Simulation summary

Mg₃Rh₂Al₇ in C2/c by DFT (r2SCAN) → nearest-neighbour Rh–Al distance 2.44 Å, nearest-neighbour Mg–Rh distance 2.64 Å
NaCdAsO₄ in Pnma by DFT (r2SCAN) (remark: without LO-TO splitting) → highest-frequency Γ mode without LO–TO splitting 873 cm-1
wurtzite zinc sulfide in P6₃mc by DFT (r2SCAN) → calculated band gap Eg 2.79 eV [lab value: band gap 3.91 eV (2H, 2 K, gap at Gamma)]
Ba₆Ga₂O in P2₁/c by DFT (r2SCAN) → 5p orbital population per Ba atom (occupied states) 5.9, mean energy of the filled barium 5p states measured from the Fermi level -14.18 eV, 4s orbital population per Ga atom (occupied states) 1.7, mean energy of the filled gallium 4s states measured from the Fermi level -5.25 eV, 4p orbital population per Ga atom (occupied states) 3.3, mean energy of the filled gallium 4p states measured from the Fermi level -0.58 eV
dicalcium silicate in Fddd by MACE-MPA-0 (machine-learned potential) → arithmetic mean of the Voigt and Reuss shear moduli 46.77 GPa, Hill-averaged Young's modulus 120.7 GPa, ν (Hill average) 0.290, polycrystalline longitudinal sound velocity 7.253 km/s, transverse acoustic velocity vT in polycrystalline form 3.945 km/s, elastic Debye temperature θD 549.0 K [lab value: Ca2SiO4 (phase not stated): Young's modulus 140 GPa]
ErPdAl in Pnma by DFT (r2SCAN) → formation energy from the elements -0.95 eV/atom
VRh₂Ir in Cmcm by DFT (r2SCAN) → ε1 at 633 nm 8.3, ε2 at 633 nm 65
ferroelectric lithium niobate in R3c, (112̄0)-plane biaxial strain: +1% by evGW@r²SCAN → calculated Eg^dir 5.966 eV [lab value: unstrained LiNbO3 (R3c): smallest direct gap 3.8 eV (single crystal, optical absorption)]
Ba₂H₃Br in P3̄m1 by hybrid DFT (HSE06) → high-frequency dielectric constant 3.87, real part of the refractive index 1.97, birefringence δ 0.087, below-bandgap Fresnel reflectance 0.106, electronic polarisability 15.3 Å³ per formula unit
Rb₂PuI₆ in P1̄ by r²SCAN+rVV10 shifted to the HSE06 gap → static refractive index n(0) 2.14, high-frequency dielectric constant 4.57, n at 589 nm 2.09, double refraction at long wavelengths 0.132, birefringence (λ = 589 nm) 0.666, direct absorption edge (α = 1 μm⁻¹) 1.52 eV
Pnma LaInO3(110) on R-3 CaPdF6(01-12) by r²SCAN+rVV10 → work of separation 0.906 J/m2, minimum interfacial distance 2.25 Å, interface dipole -0.320 eV
LaPd₂In in P6₃/mmc by DFT (r2SCAN) → electron–phonon coupling constant λ 0.39, share of the total EPC constant due to the three lowest-frequency phonon branches 27 %, Tc 0.14 K, anisotropic superconducting transition temperature 0.15 K, Tc (McMillan) 0.16 K, critical temperature Tc estimated with the Allen–Dynes equation 0.16 K
CaTiPt₂In in I4̄m2 by DFT (r2SCAN) → wavenumber of the lowest-lying optical phonon at the Brillouin zone centre (negative if imaginary) 69.80 cm-1
monoclinic hafnium oxide, hafnium vacancy defect next to sulfur on the oxygen site by DFT (r2SCAN) (remark: the host may rearrange around S_O–v_Hf(+4); S_O–v_Hf can rearrange into a lower defect; the host may rearrange around v_Hf(0)) → binding energy for S(O) (q = +4) + v(Hf) (q = 0) -> (S(O)-v(Hf)) (q = +4) (isolated defects minus complex) 8.71 eV
Ba₄MgO₅ in I4/m by rSCAN (remark: doubtful) → average electron effective mass 0.71 m₀
CaPd₂Ge₂ in I4/mmm by DFT (r2SCAN) → energy below which phonons contribute half of the electrical resistivity at 77 K 8.2 meV
HgZn₃S₄ in Amm2, Imm2-ordered by DFT (LDA) (remark: doubtful: it includes the strain energy of another functional's geometry) → formation energy from the elements -0.71 eV/atom
K₂PdBr₄F₂ in C2/m by r²SCAN+rVV10 → magnitude of the Br quadrupole coupling constant 401 MHz, position of the highest-frequency peak in the bromine NQR spectrum 201 MHz, principal component of the electric field gradient at the fluorine site 21.5 ×10²¹ V/m², asymmetry parameter of the electric field gradient at F 0.01
Sc₂Bi₂TeSe in P4mm by DFT-PBEsol → density of states within about 0.2 eV of the Fermi energy 0.161 states/eV per atom
Fe₃GaAl₂ in P4/mmm by DFT-PBEsol → wavenumber of the lowest-lying optical phonon at the Brillouin zone centre (negative if imaginary) 159.2 cm-1
Ca₆Mg₂Ir in Fm3̄m by DFT (r2SCAN) → L* (CIELAB colour) 84, CIELAB red-green coordinate a* 0.00, CIE 1976 b* coordinate 11, C* 11
Cs₃Al₂Sb₃ in P2₁/m, gadolinium on the cesium site, 2e site (0.96, 0.25, 0.6) by r²SCAN+rVV10 with HSE06 band edges (remark: 4f levels left out) → (1+/2+) thermodynamic transition level above the valence band edge 0.50 eV, (1+/2+) thermodynamic transition level below the conduction band edge 0.75 eV, (0/1+) thermodynamic transition level above the valence band edge 0.79 eV, (0/1+) thermodynamic transition level below the conduction band edge 0.47 eV
SrMg₂Au₄Al in R3̄m by DFT (r2SCAN) → average atomic basin volume of strontium from Bader analysis 20.1 Å3, average atomic basin volume of magnesium from Bader analysis 6.3 Å3, average atomic basin volume of gold from Bader analysis 31.3 Å3, average atomic basin volume of aluminum from Bader analysis 7.5 Å3
HfCoRhCu in Pmmm by r²SCAN+SOC → total spin magnetisation (μ₀M_spin) 0.18 T
Ga₇P₄Sb₃ in R3m by PET-OMat-S (machine-learned potential) (remark: without LO-TO splitting) → highest-frequency Γ mode without LO–TO splitting 346 cm-1
Ac₂ZnCrO₆ in P4/mmm by r²SCAN+U → hull distance 21 meV atom⁻¹, volumetric mass density 8.94 g/cm3, SOC-corrected formation energy -2.902 eV/atom
Ba₂Mg(BO₃)₂ in R3̄m, boron vacancy defect by hybrid DFT (HSE06) (remark: further charges may be stable) → (1+/2+) thermodynamic transition level above the valence band edge 0.35 eV, (1+/2+) thermodynamic transition level below the conduction band edge 6.25 eV
Sb8Te3 in R-3m by r²SCAN with spin-orbit coupling → E_inv (r2SCAN, negative for inverted bands) -1.02 eV
TiTaN₃ in C2/m by DFT (r2SCAN) → formation energy from the elements -1.44 eV/atom
Ti3TcRh2 in P4/mmm by DFT (r2SCAN) → free-carrier plasma frequency 4.24 eV, root mean square (RMS) electron velocity on the Fermi surface 4.14 ×10⁵ m/s, ρλ 11.9 ×10⁻¹⁶ Ω m², minimum plasma frequency 3.30 eV, largest principal plasma frequency 4.63 eV, product of resistivity and electron mean free path along the most favourable axis 10.0 ×10⁻¹⁶ Ω m²
K2HgReCl8 in P2/m by r²SCAN+rVV10 → 3p orbital population per Cl atom (occupied states) 5.5, occupied Cl 3p band center relative to the valence band maximum -2.71 eV
CdAlAsSe in R3m, Se on As's site by r²SCAN+rVV10 with HSE06 band edges → (0/1+) thermodynamic transition level above the valence band edge 1.99 eV, (0/1+) thermodynamic transition level below the conduction band edge 0.02 eV